| Compound | Space group | Theory | Remark | Result | measured |
|---|---|---|---|---|---|
| Rb4TlY3O8 | R-3m, No. 166 | r2SCAN | - | distance to the convex hull 18 meV per atom; atomisation energy per atom 4.99 eV per atom; mass density 5.73 g/cm³; spin-orbit-corrected formation energy per atom -2.474 eV per atom | - |
| Cs2YbMgAs2 | P-4m2 | r2SCAN+rVV10 | - | distance to the convex hull 0.0 meV per atom; atomisation energy per atom 2.92 eV per atom; mass density 5.19 g/cm³; spin-orbit-corrected formation energy per atom -0.954 eV per atom | - |
| Rb4GeWSe6 | P1, No. 1 | r2SCAN+rVV10 | - | distance to the convex hull 76 meV per atom; atomisation energy per atom 3.64 eV per atom; mass density 4.38 g/cm³; spin-orbit-corrected formation energy per atom -0.967 eV per atom | - |
| SbS24Cl3 | R3m, No. 160 | r2SCAN+rVV10 | - | distance to the convex hull 5 meV per atom; atomisation energy per atom 3.03 eV per atom; mass density 2.26 g/cm³; spin-orbit-corrected formation energy per atom -0.151 eV per atom | - |
| Cs3LiPa2Se6 | C2/m | r2SCAN+rVV10 | - | distance to the convex hull 18 meV per atom; atomisation energy per atom 4.44 eV per atom; mass density 5.65 g/cm³; spin-orbit-corrected formation energy per atom -1.618 eV per atom | - |
| La6TcO12 | R-3, No. 148 | r2SCAN | - | distance to the convex hull 6 meV per atom; atomisation energy per atom 6.64 eV per atom; mass density 6.15 g/cm³ | - |
| Ra2CdB6O12 | R-3, No. 148 | r2SCAN | - | distance to the convex hull 0.0 meV per atom; atomisation energy per atom 6.26 eV per atom; mass density 5.14 g/cm³; spin-orbit-corrected formation energy per atom -2.676 eV per atom | - |
| GaCl2 | Pnna, No. 52 | r2SCAN+rVV10 | - | distance to the convex hull 30 meV per atom; atomisation energy per atom 3.11 eV per atom; mass density 2.96 g/cm³ | density = 2.74 g/cm³ (orthorhombic, 298 K) |
| Na3PO2S2 | Pbca, No. 61 | r2SCAN | - | distance to the convex hull 4 meV per atom; atomisation energy per atom 4.01 eV per atom; mass density 2.26 g/cm³ | - |
| RbTlCdI4 | P21/m, No. 11 | r2SCAN+rVV10 | - | distance to the convex hull 26 meV per atom; atomisation energy per atom 2.47 eV per atom; mass density 5.10 g/cm³; spin-orbit-corrected formation energy per atom -0.954 eV per atom | - |
| C8H8CuN6O4 | P21/c | r2SCAN+rVV10 | - | distance to the convex hull 421 meV per atom; atomisation energy per atom 4.71 eV per atom; mass density 1.98 g/cm³ | - |
| La2ZnIrO6 | R-3, No. 148 | r2SCAN | - | distance to the convex hull 25 meV per atom; atomisation energy per atom 5.82 eV per atom; mass density 8.40 g/cm³; spin-orbit-corrected formation energy per atom -2.481 eV per atom; E_coh (SOC) 5.74 eV per atom | - |
| Tl2Cd3Br8 | C2/m | r2SCAN+rVV10 | - | distance to the convex hull 49 meV per atom; atomisation energy per atom 2.57 eV per atom; mass density 5.32 g/cm³; spin-orbit-corrected formation energy per atom -0.957 eV per atom | - |
| C8H10Br2Cl4N6O2Pd | P-1, No. 2 | r2SCAN+rVV10 | - | distance to the convex hull 129 meV per atom; atomisation energy per atom 4.40 eV per atom; mass density 2.41 g/cm³ | - |
| YbNiGa | Pnma | r2SCAN | One compound that might be among its lowest competing phases, Yb2Ni5Ga5 (structure by analogy, space group Pm, with 36 atoms in its primitive cell), went uncalculated, so the energy above the hull may be too low | distance to the convex hull 0.0 meV per atom | - |
| K4RuO5 | C2 | r2SCAN | - | distance to the convex hull 25 meV per atom; atomisation energy per atom 3.87 eV per atom; mass density 3.12 g/cm³ | - |
| Tl2Tb2HfSe6 | C2/m, No. 12 | r2SCAN+rVV10 | 4f levels left out | distance to the convex hull 23 meV per atom; mass density 7.06 g/cm³; spin-orbit-corrected formation energy per atom -1.541 eV per atom | - |
| K2SrF4 | Pbam, No. 55 | r2SCAN | - | distance to the convex hull 42 meV per atom; atomisation energy per atom 4.45 eV per atom; mass density 3.04 g/cm³ | - |
| AgHgSe | C2/m, No. 12 | r2SCAN+rVV10 | - | distance to the convex hull 38 meV per atom; atomisation energy per atom 2.34 eV per atom; mass density 8.74 g/cm³; spin-orbit-corrected formation energy per atom -0.132 eV per atom | - |
| K2MgZnF6 | P4/mmm, No. 123 | r2SCAN | - | distance to the convex hull 1 meV per atom; atomisation energy per atom 4.22 eV per atom; mass density 3.62 g/cm³ | - |
| MgNi2IrO6 | R3 | r2SCAN+U | - | distance to the convex hull 37 meV per atom; mass density 7.01 g/cm³; spin-orbit-corrected formation energy per atom -1.440 eV per atom | - |
| NaCa2Br5 | Cmcm, No. 63 | r2SCAN+rVV10 | - | distance to the convex hull 50 meV per atom; atomisation energy per atom 3.74 eV per atom; mass density 3.02 g/cm³ | - |
| Fr4OBr2 | I4/mmm, No. 139 | r2SCAN+rVV10 | - | distance to the convex hull 77 meV per atom; mass density 5.69 g/cm³; spin-orbit-corrected formation energy per atom -1.572 eV per atom | - |
| BaGeF6 | R-3, No. 148 | r2SCAN | - | distance to the convex hull 0.0 meV per atom; atomisation energy per atom 4.77 eV per atom; mass density 4.93 g/cm³ | BaGeF6 (R-3m): density = 4.56 g/cm³ |